Simulation summary

crystal	space group	functional	nearest neighbours (Mn–Ni) [Å]	nearest neighbours (La–Ni) [Å]
orthorhombic La2MnNi2	Immm	r2SCAN	2.55	2.92